{"compound": "cubic V₃Te", "space_group": "Pm3̄n, No. 223", "method": "r2SCAN", "lowest optical phonon at the zone centre (negative if imaginary) [cm⁻¹]": 119.4, "mean linear thermal expansion coefficient at 300 K [10⁻⁶/K]": 8.385, "mean Grüneisen parameter at 300 K": 1.831, "heat capacity at constant pressure at 300 K [J/(mol K)]": 93.36, "entropy at 298.15 K [J/(mol K)]": 105.36}
{"compound": "orthorhombic AlO(NO₃)", "space_group": "Pca2₁, No. 29", "method": "PET-MAD, harmonic, at constant volume, on a structure that the potential relaxed and DFT didn't", "harmonic heat capacity at 298 K by a learned potential [J/(mol K)]": 90.6}
{"compound": "TeSe5", "space_group": "C2", "method": "PET-OMAD-S (machine-learned potential)", "mean linear thermal expansion coefficient at 300 K [10⁻⁶/K]": 24.20, "mean Grüneisen parameter at 300 K": 1.255, "heat capacity at constant pressure at 300 K [J/(mol K)]": 148.56, "entropy at 298.15 K [J/(mol K)]": 246.66}
{"compound": "orthorhombic Gd₂Rh₂Pb", "space_group": "Cmmm, No. 65", "method": "r2SCAN", "energy above hull [meV/atom]": 5, "cohesive energy [eV/atom]": 5.08, "states at Fermi level [per eV per atom]": 0.61, "unenhanced Sommerfeld coefficient [mJ/(mol K²)]": 7.20, "density [g/cm³]": 10.62, "formation energy with spin-orbit coupling [eV/atom]": -0.740}
{"compound": "CrB-type NiB", "method": "PBEsol+DMFT", "electronic heat capacity coefficient γ [mJ/(mol K²)]": 1.438}
{"compound": "orthorhombic CuMnIrS₄", "space_group": "Imma, No. 74", "method": "r2SCAN", "energy above hull [meV/atom]": 0.0, "cohesive energy [eV/atom]": 4.38, "states at Fermi level [per eV per atom]": 0.20, "unenhanced Sommerfeld coefficient [mJ/(mol K²)]": 3.29, "density [g/cm³]": 6.14, "formation energy with spin-orbit coupling [eV/atom]": -0.659}
{"compound": "tetragonal ScSn₂", "space_group": "I4₁/amd, No. 141", "method": "r2SCAN", "energy above hull [meV/atom]": 0.0, "cohesive energy [eV/atom]": 3.99, "states at Fermi level [per eV per atom]": 0.47, "unenhanced Sommerfeld coefficient [mJ/(mol K²)]": 3.36, "density [g/cm³]": 6.64, "formation energy with spin-orbit coupling [eV/atom]": -0.473}
{"compound": "monoclinic SnPbSi₂O₈", "space_group": "C2/m, No. 12", "method": "r2SCAN", "lowest optical phonon at the zone centre (negative if imaginary) [cm⁻¹]": 97.81, "mean linear thermal expansion coefficient at 300 K [10⁻⁶/K]": 5.144, "mean Grüneisen parameter at 300 K": 1.302, "heat capacity at constant pressure at 300 K [J/(mol K)]": 208.6, "entropy at 298.15 K [J/(mol K)]": 180.5}
{"compound": "Fe-Hf-W metallic glass (20 at.% Hf and 10 at.% W, balance Fe)", "method": "r2SCAN", "remark": "a learned potential made the glass; some cells are partly ordered", "vibrational entropy at 300 K [k_B per atom]": 4.02, "zero-point energy [meV/atom]": 32.1}
{"compound": "hexagonal ScAgGe", "space_group": "P6̄2m, No. 189", "method": "r2SCAN", "energy above hull [meV/atom]": 0.0, "cohesive energy [eV/atom]": 4.19, "states at Fermi level [per eV per atom]": 0.15, "unenhanced Sommerfeld coefficient [mJ/(mol K²)]": 1.05, "density [g/cm³]": 6.79}
{"compound": "monoclinic CuNb₂Te₄", "space_group": "C2/m, No. 12", "method": "r2SCAN", "energy above hull [meV/atom]": 77, "cohesive energy [eV/atom]": 4.09, "states at Fermi level [per eV per atom]": 0.48, "unenhanced Sommerfeld coefficient [mJ/(mol K²)]": 7.98, "density [g/cm³]": 7.54, "formation energy with spin-orbit coupling [eV/atom]": -0.397}
{"compound": "tetragonal TiPd₅Sb", "space_group": "P4/mmm, No. 123", "method": "r2SCAN", "energy above hull [meV/atom]": 31, "cohesive energy [eV/atom]": 4.50, "states at Fermi level [per eV per atom]": 0.35, "unenhanced Sommerfeld coefficient [mJ/(mol K²)]": 5.81, "density [g/cm³]": 9.95, "formation energy with spin-orbit coupling [eV/atom]": -0.532}
{"compound": "AuNi4In", "space_group": "P-6m2", "method": "PBEsol+DMFT", "electronic heat capacity coefficient γ [mJ/(mol K²)]": 15.780}
{"compound": "Ti4VAu3", "space_group": "P4/mmm", "method": "r2SCAN", "energy above hull [meV/atom]": 59, "cohesive energy [eV/atom]": 4.55, "states at Fermi level [per eV per atom]": 0.93, "unenhanced Sommerfeld coefficient [mJ/(mol K²)]": 17.44, "density [g/cm³]": 10.45, "formation energy with spin-orbit coupling [eV/atom]": -0.367}
{"compound": "PdPtSe2", "space_group": "P-4m2", "method": "r2SCAN", "energy above hull [meV/atom]": 26, "cohesive energy [eV/atom]": 4.08, "states at Fermi level [per eV per atom]": 0.12, "unenhanced Sommerfeld coefficient [mJ/(mol K²)]": 1.16, "density [g/cm³]": 8.76, "formation energy with spin-orbit coupling [eV/atom]": -0.348}
{"compound": "orthorhombic Nb₃W₂Mo", "space_group": "Amm2, No. 38", "method": "PBEsol+DMFT", "electronic heat capacity coefficient γ [mJ/(mol K²)]": 9.498}
{"compound": "orthorhombic Rh₃Co₅", "space_group": "Pmm2, No. 25", "method": "PBEsol+DMFT", "electronic heat capacity coefficient γ [mJ/(mol K²)]": 89.92}
{"compound": "tetragonal PrNi₂Ge₂", "space_group": "I4/mmm, No. 139", "method": "r2SCAN", "energy above hull [meV/atom]": 0.0, "states at Fermi level [per eV per atom]": 0.68, "unenhanced Sommerfeld coefficient [mJ/(mol K²)]": 8.05, "density [g/cm³]": 7.93}
{"compound": "monoclinic Cs₂PaPuS₄", "space_group": "P2/m, No. 10", "method": "r2SCAN+rVV10", "energy above hull [meV/atom]": 9, "cohesive energy [eV/atom]": 4.90, "states at Fermi level [per eV per atom]": 0.51, "unenhanced Sommerfeld coefficient [mJ/(mol K²)]": 9.60, "density [g/cm³]": 6.12, "formation energy with spin-orbit coupling [eV/atom]": -1.831}
{"compound": "tetragonal Sc₆IrCo", "space_group": "I4/mmm, No. 139", "method": "PBEsol+DMFT", "electronic heat capacity coefficient γ [mJ/(mol K²)]": 37.392}
{"compound": "hexagonal LaNi₂", "space_group": "P6/mmm, No. 191", "method": "r2SCAN", "energy above hull [meV/atom]": 13, "cohesive energy [eV/atom]": 4.68, "states at Fermi level [per eV per atom]": 0.43, "unenhanced Sommerfeld coefficient [mJ/(mol K²)]": 3.06, "density [g/cm³]": 7.41, "expt.": "LaNi2 (phase not stated): Sommerfeld coefficient = 12.519 mJ/(mol K²) (low-temperature heat capacity)"}
{"compound": "rhombohedral V₃C₂ (0001) surface", "space_group": "R3̄c, No. 167", "system": "6.8-Å-thick slab", "method": "PBEsol+DMFT", "electronic heat capacity coefficient γ [mJ/(mol K²)]": 29.535}
{"compound": "rhombohedral MnPaO₃", "space_group": "R3̄c, No. 167", "method": "r2SCAN+U", "energy above hull [meV/atom]": 218, "states at Fermi level [per eV per atom]": 0.06, "unenhanced Sommerfeld coefficient [mJ/(mol K²)]": 0.75, "density [g/cm³]": 7.48, "formation energy with spin-orbit coupling [eV/atom]": -2.994}
{"compound": "monoclinic Pd₅Ge", "space_group": "C2/m, No. 12", "method": "PBEsol+DMFT", "electronic heat capacity coefficient γ [mJ/(mol K²)]": 6.036}
{"compound": "WRh", "space_group": "P4/mmm", "method": "r2SCAN", "lowest optical phonon at the zone centre (negative if imaginary) [cm⁻¹]": 137.2, "mean linear thermal expansion coefficient at 300 K [10⁻⁶/K]": 6.504, "thermal expansion coefficient across the c axis at 300 K [10⁻⁶/K]": 5.520, "thermal expansion coefficient along the c axis at 300 K [10⁻⁶/K]": 8.474, "mean Grüneisen parameter at 300 K": 2.276, "heat capacity at constant pressure at 300 K [J/(mol K)]": 48.72}
{"compound": "tetragonal BaRhSn₂Ge", "space_group": "I4mm, No. 107", "method": "r2SCAN", "energy above hull [meV/atom]": 10, "cohesive energy [eV/atom]": 4.21, "states at Fermi level [per eV per atom]": 0.44, "unenhanced Sommerfeld coefficient [mJ/(mol K²)]": 5.25, "density [g/cm³]": 7.38, "formation energy with spin-orbit coupling [eV/atom]": -0.630}
{"compound": "ScCo2C", "space_group": "P6222", "method": "PBEsol+DMFT", "electronic heat capacity coefficient γ [mJ/(mol K²)]": 9.708}
{"compound": "orthorhombic V₃CP", "space_group": "Cmcm, No. 63", "method": "r2SCAN", "isochoric heat capacity (50 K) [J/(mol K)]": 8.5, "isochoric heat capacity (100 K) [J/(mol K)]": 38.0, "isochoric heat capacity (200 K) [J/(mol K)]": 79.0, "isochoric heat capacity (298 K) [J/(mol K)]": 98.0, "isochoric heat capacity (600 K) [J/(mol K)]": 116.5, "isochoric heat capacity (1000 K) [J/(mol K)]": 121.5}
{"compound": "tetragonal CrCoNi₂", "space_group": "I4̄m2, No. 119", "method": "r2SCAN", "energy above hull [meV/atom]": 110, "cohesive energy [eV/atom]": 4.28, "states at Fermi level [per eV per atom]": 0.97, "unenhanced Sommerfeld coefficient [mJ/(mol K²)]": 9.16, "density [g/cm³]": 8.61}
{"compound": "hexagonal Mn₄NiZnN₂", "space_group": "P6̄m2, No. 187", "method": "r2SCAN", "energy above hull [meV/atom]": 101, "cohesive energy [eV/atom]": 3.93, "states at Fermi level [per eV per atom]": 0.40, "unenhanced Sommerfeld coefficient [mJ/(mol K²)]": 7.52, "density [g/cm³]": 6.78}
{"compound": "Ca3Zn3Ga2", "space_group": "Cmcm", "method": "r2SCAN", "energy above hull [meV/atom]": 25, "cohesive energy [eV/atom]": 2.46, "states at Fermi level [per eV per atom]": 0.51, "unenhanced Sommerfeld coefficient [mJ/(mol K²)]": 9.60, "density [g/cm³]": 4.28}
{"compound": "monoclinic Ag₂CuInF₆", "space_group": "P2₁/c, No. 14", "method": "r2SCAN", "energy above hull [meV/atom]": 126, "cohesive energy [eV/atom]": 3.53, "states at Fermi level [per eV per atom]": 0.27, "unenhanced Sommerfeld coefficient [mJ/(mol K²)]": 6.3, "density [g/cm³]": 6.13}